GaAsTe2 [No. 166] by PET-OMat-S (machine-learned potential) -> unit-cell volume (hexagonal axes, 12 atoms) 317.1 Å³, volume per atom 26.42 Å³
La3Y3Mg2InAl3 [No. 44] by DFT (PBEsol) -> unit-cell volume (24 atoms) 626.0 Å³, volume per atom 26.08 Å³
In5P2As2Sb [Cm] by r2SCAN+D3(BJ)-ATM -> unit-cell volume 564.3 Å³, number of formula units Z 2
W5MoN6 [P3m1] by MACE-MPA-0 (machine-learned potential) -> unit-cell volume 142.2 Å³, number of atoms in the cell 12